Simulation summary

Sr$_2$Ir$_2$AlSi [P4mm, No. 99] by SCAN => unit cell volume (Z = 1) 139.6 Å³
Co$_2$AlNi [Pmmm, No. 47] by PET-OMat-S (machine-learned potential) => unit cell volume (Z = 1) 45.48 Å³
europium orthoarsenate [Cmcm, No. 63] by r²SCAN => unit cell volume 355.0 Å³, number of atoms in the cell 24
argyrodite-type Ag$_7$AsS$_6$ by r2SCAN+D3 => unit cell volume 1128 Å³, number of atoms in the cell 56
LaInGe [P3m1] by BEEF-vdW => unit cell volume 84.27 Å³, number of formula units Z 1
WMo$_3$Se$_8$ [P$\bar{6}$m2, No. 187] by r2SCAN+rVV10 => unit cell volume 247.8 Å³, number of formula units Z 1
CuNiSe$_3$ [C2/m, No. 12] by r²SCAN => unit cell volume (20 atoms) 373.4 Å³, volume per atom 18.67 Å³
alpha-caesium perrhenate by r2SCAN+rVV10 => unit cell volume (Z = 4) 493.2 Å³
ecandrewsite (zinc metatitanate) by GGA-PBEsol => unit cell volume (hexagonal axes, Z = 6) 307.0 Å³, volume per atom 10.23 Å³
CuSnO$_2$ [C2/m, No. 12] by r2SCAN+D3(BJ)-ATM => unit cell volume (16 atoms) 266.6 Å³
LaNiGa [P6$_3$/mmc, No. 194] by PET-OMat-S (machine-learned potential) (remark: doubtful: it relaxed to a cell whose proportions differ from the given one's by over 8%) => unit cell volume (Z = 2) 127.2 Å³
manganic fluoride [P2$_1$/c, No. 14] by r2SCAN+U => unit cell volume 209.6 Å³, number of atoms in the cell 16, volume per atom 13.10 Å³
GaB4N5 [R3m] by r²SCAN => unit cell volume (hexagonal axes, 30 atoms) 207.7 Å³
Bi$_2$BrI$_5$ [Cm, No. 8] by PET-OMat-S+D3(BJ) (machine-learned potential) => unit cell volume 662.8 Å³, number of formula units Z 2
Ca$_2$GdIn$_2$P$_4$ [Pnnm, No. 58] by PBE+U => unit cell volume (Z = 2) 433.8 Å³
KNa$_3$Ra$_2$ [P6$_3$/mmc, No. 194] by r²SCAN => unit cell volume 669.6 Å³, number of formula units Z 2
Sc$_3$Ge [P6$_3$/mmc, No. 194] by r²SCAN => unit cell volume 163.8 Å³, number of formula units Z 2
CaCuRhSi2 [No. 119] by r²SCAN => unit cell volume 163.4 Å³, number of atoms in the cell 10
Ir$_3$Zn [P4/mmm, No. 123] by r²SCAN => unit cell volume 56.15 Å³, number of atoms in the cell 4
Ge$_2$H$_{12}$Al$_2$N$_2$ [P2$_1$/c, No. 14] by rVV10 => unit cell volume (36 atoms) 444.2 Å³
Ir$_5$Rh$_4$Co [P4/mmm, No. 123] by GGA-PBEsol => unit cell volume 134.6 Å³, number of atoms in the cell 10
Zr$_3$NiGe$_2$Si$_2$ [Pmm2, No. 25] by BEEF-vdW => unit cell volume (Z = 1) 139.3 Å³
KMg$_4$BiAs$_2$ [R$\bar{3}$m, No. 166] by r2SCAN+rVV10 => unit cell volume (hexagonal axes) 648.5 Å³, number of formula units Z 3, volume per atom 27.02 Å³
wurtzite BeSe [P63mc] by mBEEF => unit cell volume (4 atoms) 68.35 Å³
Cu$_2$GaAlSe$_4$ [I$\bar{4}$, No. 82] by PET-OMat-S (machine-learned potential) => unit cell volume 358.4 Å³, number of formula units Z 2
perovskite BaZrS3 [Pnma] by GGA-PBE => unit cell volume (20 atoms) 505.2 Å³
Nb3Au [Pm-3n] by MACE-MPA-0 (machine-learned potential) => unit cell volume (8 atoms) 142.4 Å³
W3Mo2 [C2/m] by EAM (force field) => unit cell volume 158.7 Å³, number of formula units Z 2
In$_2$Al$_3$NAs$_4$ [Cm, No. 8] by GGA-PBE => unit cell volume 454.8 Å³, number of atoms in the cell 20
NbV$_2$Pd$_3$ [P4/mmm, No. 123] by rVV10 => unit cell volume 91.48 Å³, number of formula units Z 1
NbSeF$_2$ [Cmmm, No. 65] by r2SCAN+rVV10 => unit cell volume 244.2 Å³, number of atoms in the cell 16
Na$_2$SrSnI$_6$ [R3, No. 146] by PBEsol+D3 => unit cell volume (hexagonal axes, 30 atoms) 1151 Å³, volume per atom 38.37 Å³